Q: What does PET-MAD, harmonic (on a structure that the potential relaxed and DFT didn't) give for delta1-molybdenum mononitride?
A: The frequency of the softest zone-centre optic mode with a machine-learning interatomic potential (negative when imaginary) is 301 cm-1, the highest zone-centre mode wavenumber from an ML force field neglecting LO/TO splitting is 391 cm-1, the lowest phonon frequency at cell-doubling wavevectors from a machine-learning potential (negative if imaginary) is 102 cm-1, the largest imaginary phonon frequency from a machine-learning potential (given as negative, 0 if none) is 0 cm-1, the maximum phonon frequency (machine-learning potential) is 507 cm-1 and the ⟨ωph⟩ (ML potential) is 292 cm-1.

Q: What does a learned potential, harmonic, on a structure that the potential relaxed and DFT didn't give for HoGa2 [P6/mmm] (element: Ga)?
A: The frequency of the softest zone-centre optic mode with a machine-learning interatomic potential (negative when imaginary) is -12 cm-1, the highest zone-centre mode wavenumber from an ML force field neglecting LO/TO splitting is 270 cm-1, the lowest phonon frequency at cell-doubling wavevectors from a machine-learning potential (negative if imaginary) is 28 cm-1, the largest imaginary phonon frequency from a machine-learning potential (given as negative, 0 if none) is -46 cm-1 and the maximum phonon frequency (machine-learning potential) is 274 cm-1.

Task: estimate the a learned potential, harmonic, on a structure that the potential relaxed and DFT didn't result for GdMgIr2H4 [Amm2] (element: H).
Answer: frequency of the softest zone-centre optic mode with a machine-learning interatomic potential (negative when imaginary) 98 cm-1, highest zone-centre mode wavenumber from an ML force field neglecting LO/TO splitting 1958 cm-1, lowest phonon frequency at cell-doubling wavevectors from a machine-learning potential (negative if imaginary) 39 cm-1, largest imaginary phonon frequency from a machine-learning potential (given as negative, 0 if none) 0 cm-1, maximum phonon frequency (machine-learning potential) 1975 cm-1 and ⟨ωph⟩ (ML potential) 636 cm-1

Q: What does a learned potential, harmonic, on a structure that the potential relaxed and DFT didn't give for K₃NbSe₄ [I-43m, no. 217] (element: K)?
A: The frequency of the softest zone-centre optic mode with a machine-learning interatomic potential (negative when imaginary) is 60 cm-1, the highest zone-centre mode wavenumber from an ML force field neglecting LO/TO splitting is 306 cm-1, the lowest phonon frequency at cell-doubling wavevectors from a machine-learning potential (negative if imaginary) is -45 cm-1, the largest imaginary phonon frequency from a machine-learning potential (given as negative, 0 if none) is -45 cm-1 and the maximum phonon frequency (machine-learning potential) is 326 cm-1.

Task: estimate the a learned potential, harmonic, on a structure that the potential relaxed and DFT didn't result for Ba₂Ga₂H₉F [R3, no. 146].
Answer: frequency of the softest zone-centre optic mode with a machine-learning interatomic potential (negative when imaginary) 46 cm-1, highest zone-centre mode wavenumber from an ML force field neglecting LO/TO splitting 1880 cm-1, lowest phonon frequency at cell-doubling wavevectors from a machine-learning potential (negative if imaginary) 24 cm-1, largest imaginary phonon frequency from a machine-learning potential (given as negative, 0 if none) 0 cm-1, maximum phonon frequency (machine-learning potential) 1889 cm-1 and ⟨ωph⟩ (ML potential) 705 cm-1

Q: What does a learned potential, harmonic, on a structure that the potential relaxed and DFT didn't give for BaMg₅Sb₄ [I-4m2, no. 119] (element: Ba)?
A: The frequency of the softest zone-centre optic mode with a machine-learning interatomic potential (negative when imaginary) is 29 cm-1, the highest zone-centre mode wavenumber from an ML force field neglecting LO/TO splitting is 295 cm-1, the lowest phonon frequency at cell-doubling wavevectors from a machine-learning potential (negative if imaginary) is 16 cm-1, the largest imaginary phonon frequency from a machine-learning potential (given as negative, 0 if none) is 0 cm-1, the maximum phonon frequency (machine-learning potential) is 317 cm-1 and the ⟨ωph⟩ (ML potential) is 154 cm-1.

Task: estimate the PET-MAD, harmonic, on a structure that the potential relaxed and DFT didn't result for Ba2MgCl6 [P21/c].
Answer: frequency of the softest zone-centre optic mode with a machine-learning interatomic potential (negative when imaginary) 55 cm-1, highest zone-centre mode wavenumber from an ML force field neglecting LO/TO splitting 325 cm-1, lowest phonon frequency at cell-doubling wavevectors from a machine-learning potential (negative if imaginary) 28 cm-1, largest imaginary phonon frequency from a machine-learning potential (given as negative, 0 if none) 0 cm-1, maximum phonon frequency (machine-learning potential) 339 cm-1 and ⟨ωph⟩ (ML potential) 145 cm-1

Task: estimate the a learned potential, harmonic, on a structure that the potential relaxed and DFT didn't result for Ca2SiO4 [P212121].
Answer: frequency of the softest zone-centre optic mode with a machine-learning interatomic potential (negative when imaginary) 62 cm-1, highest zone-centre mode wavenumber from an ML force field neglecting LO/TO splitting 998 cm-1, lowest phonon frequency at cell-doubling wavevectors from a machine-learning potential (negative if imaginary) 35 cm-1, largest imaginary phonon frequency from a machine-learning potential (given as negative, 0 if none) 0 cm-1, maximum phonon frequency (machine-learning potential) 1065 cm-1 and ⟨ωph⟩ (ML potential) 410 cm-1

Q: What does PET-OMat, harmonic (on a structure that the potential relaxed and DFT didn't) give for CsKU₂Si₄O₁₄ [Amm2, no. 38]?
A: The frequency of the softest zone-centre optic mode with a machine-learning interatomic potential (negative when imaginary) is 42 cm-1, the highest zone-centre mode wavenumber from an ML force field neglecting LO/TO splitting is 1144 cm-1, the lowest phonon frequency at cell-doubling wavevectors from a machine-learning potential (negative if imaginary) is 33 cm-1, the largest imaginary phonon frequency from a machine-learning potential (given as negative, 0 if none) is 0 cm-1, the maximum phonon frequency (machine-learning potential) is 1163 cm-1 and the ⟨ωph⟩ (ML potential) is 401 cm-1.

Q: What does PET-MAD, harmonic (on a structure that the potential relaxed and DFT didn't) give for LuHf2Nb3In2 [P4/mmm]?
A: The frequency of the softest zone-centre optic mode with a machine-learning interatomic potential (negative when imaginary) is 39 cm-1, the highest zone-centre mode wavenumber from an ML force field neglecting LO/TO splitting is 201 cm-1, the lowest phonon frequency at cell-doubling wavevectors from a machine-learning potential (negative if imaginary) is 20 cm-1, the largest imaginary phonon frequency from a machine-learning potential (given as negative, 0 if none) is 0 cm-1, the maximum phonon frequency (machine-learning potential) is 201 cm-1 and the ⟨ωph⟩ (ML potential) is 116 cm-1.

Q: What does PET-MAD, harmonic, on a structure that the potential relaxed and DFT didn't give for NaCa₄LaN₂ [R-3m, no. 166]?
A: The frequency of the softest zone-centre optic mode with a machine-learning interatomic potential (negative when imaginary) is 39 cm-1, the highest zone-centre mode wavenumber from an ML force field neglecting LO/TO splitting is 461 cm-1, the lowest phonon frequency at cell-doubling wavevectors from a machine-learning potential (negative if imaginary) is 12 cm-1, the largest imaginary phonon frequency from a machine-learning potential (given as negative, 0 if none) is 0 cm-1, the maximum phonon frequency (machine-learning potential) is 461 cm-1 and the ⟨ωph⟩ (ML potential) is 186 cm-1.

Q: What does a learned potential, harmonic, on a structure that the potential relaxed and DFT didn't give for K₂PtTe₂ [Immm, no. 71] (element: Te)?
A: The frequency of the softest zone-centre optic mode with a machine-learning interatomic potential (negative when imaginary) is 49 cm-1, the highest zone-centre mode wavenumber from an ML force field neglecting LO/TO splitting is 189 cm-1, the lowest phonon frequency at cell-doubling wavevectors from a machine-learning potential (negative if imaginary) is 18 cm-1, the largest imaginary phonon frequency from a machine-learning potential (given as negative, 0 if none) is 0 cm-1, the maximum phonon frequency (machine-learning potential) is 194 cm-1 and the ⟨ωph⟩ (ML potential) is 109 cm-1.